At the DFT (r2SCAN) level, RuFeNiMgO<sub>6</sub> [#146] shows a cell volume (hexagonal axes) of 304.8 Å³ and a number of atoms in the cell of 30.

At the SevenNet-l3i5 (machine-learned potential) level, the copper fluoride CuF [#139] shows a volume of the unit cell (8 atoms) of 95.40 Å³.

According to DFT (r2SCAN), the scandium gallium tungsten oxide ScGaWO<sub>6</sub> [#163] has a conventional cell volume of 201.7 Å³ and a number of formula units Z of 2.

At the GFN1-xTB (tight binding) level, Ti [Im-3m] shows a cell volume (2 atoms) of 35.59 Å³.

At the DFT-LDA level, Pd2Zn3 [P-3m1] shows a conventional cell volume (Z = 1) of 74.79 Å³ and a volume per atom of 14.96 Å³.

At the DFT (r2SCAN) level, the bismuth tantalum niobium oxide Bi<sub>2</sub>TaNbO<sub>8</sub> [#3] shows a cell volume of 159.3 Å³, a number of formula units Z of 1 and a volume per atom of 13.28 Å³.

According to DFT (r2SCAN), the scandium aluminum nitride ScAlN<sub>2</sub> [#10] has a conventional cell volume of 118.6 Å³ and a number of formula units Z of 3.

At the HSE06+D3 level, Ga4SiAs2S [I-42m] shows a cell volume V of 344.0 Å³ and a number of formula units Z of 2.

At the DFT (PBEsol) level, the Ta-Fe-Cd compound TaFe<sub>4</sub>Cd [#216] shows a conventional cell volume (24 atoms) of 306.7 Å³.

According to PW91, the lithium copper chloride Li<sub>2</sub>CuCl<sub>3</sub> [#164] has a volume of the unit cell of 102.3 Å³ and a number of formula units Z of 1.

According to DFT (r2SCAN), the Ho-Ni-Al compound Ho<sub>2</sub>Ni<sub>2</sub>Al [#71] has a unit cell volume (10 atoms) of 181.9 Å³.

At the DFT (r2SCAN) level, Ba2Ni5Ge4 [C2/m] shows a volume of the conventional unit cell of 420.4 Å³ and a number of atoms in the cell of 22.

According to PET-OMat-S (machine-learned potential), the titanium cobalt germanide TiCo<sub>4</sub>Ge<sub>6</sub> [#121] has a unit cell volume (22 atoms) of 324.7 Å³ and a volume per atom of 14.76 Å³.

At the r2SCAN+rVV10 level, TlAlAs2O6 [P312] shows a cell volume of 284.4 Å³ and a number of formula units Z of 2.

According to DFT (r2SCAN), the sodium magnesium phosphide NaMgP [#187] has a cell volume V (3 atoms) of 71.44 Å³.

According to DFT (r2SCAN), the Au-Ga compound Au<sub>6</sub>Ga [#148] has a unit cell volume (hexagonal axes, Z = 3) of 366.4 Å³ and a volume per atom of 17.45 Å³.

At the BEEF-vdW level, the Ir-Ni compound IrNi<sub>11</sub> [#189] shows a conventional cell volume (12 atoms) of 137.6 Å³.

According to DFT (PBEsol), LaY2LuO6 [P3m1] has a unit cell volume of 136.4 Å³ and a number of atoms in the cell of 10.

At the PET-OMAD-S (machine-learned potential) level, the Rh-In compound RhIn<sub>2</sub> [#225] shows a conventional cell volume of 249.3 Å³, a number of formula units Z of 4 and a volume per atom of 20.77 Å³.

According to r2SCAN+rVV10, the cesium bismuth chloride Cs<sub>3</sub>Bi<sub>2</sub>Cl<sub>9</sub> [#160] has a volume of the conventional unit cell (hexagonal axes) of 1355 Å³ and a number of formula units Z of 3.

At the hybrid DFT (HSE06) level, CuAg3Cd2Si2S4Te4 [C2] shows a conventional cell volume (32 atoms) of 832.9 Å³.

At the r2SCAN-L level, Li<sub>3</sub>PO<sub>4</sub> [#121] shows a unit cell volume (16 atoms) of 151.5 Å³.

According to GAM, the Zr-Fe-Ru compound ZrFeRu<sub>4</sub> [#216] has a cell volume of 380.7 Å³, a number of atoms in the cell of 24 and a volume per atom of 15.86 Å³.

At the r2SCAN+rVV10 level, Ca<sub>6</sub>N<sub>2</sub>Te<sub>3</sub> [#167] shows a unit cell volume (hexagonal axes, 66 atoms) of 1621 Å³.

At the r2SCAN+rVV10 level, the Mn-Al compound MnAl [#221] shows a unit cell volume of 27.46 Å³, a number of formula units Z of 1 and a volume per atom of 13.73 Å³.

According to DFT (r2SCAN), the Co-Ni-Pt compound Co<sub>4</sub>Ni<sub>5</sub>Pt [#38] has a unit cell volume (20 atoms) of 223.0 Å³ and a volume per atom of 11.15 Å³.

According to vdW-DF3-opt2, the Zr-Co-Ni-Bi compound Zr<sub>4</sub>CoNi<sub>3</sub>Bi<sub>4</sub> [#215] has a cell volume of 239.8 Å³, a number of formula units Z of 1 and a volume per atom of 19.98 Å³.

According to r2SCAN+rVV10, Ag<sub>2</sub>Rb<sub>2</sub>SeS [#38] has a volume of the conventional unit cell of 399.8 Å³ and a number of atoms in the cell of 12.

At the r2SCAN+rVV10 level, Na2SnSe3 [Cc] shows a unit cell volume (24 atoms) of 720.5 Å³ and a volume per atom of 30.02 Å³.

According to vdW-DF3-opt2, WTlOI4 [C2/m] has a cell volume of 432.8 Å³ and a number of atoms in the cell of 14.

At the DFT (r2SCAN) level, the tantalum molybdenum nitride TaMo<sub>2</sub>N<sub>3</sub> [#156] shows a unit cell volume (Z = 4) of 247.4 Å³ and a volume per atom of 10.31 Å³.

According to hybrid DFT (HSE06), the Fe-Pd compound Fe<sub>7</sub>Pd [#139] (remark: doubtful: it relaxed to a cell whose proportions differ from the given one's by over 8%) has a cell volume of 210.3 Å³ and a number of formula units Z of 2.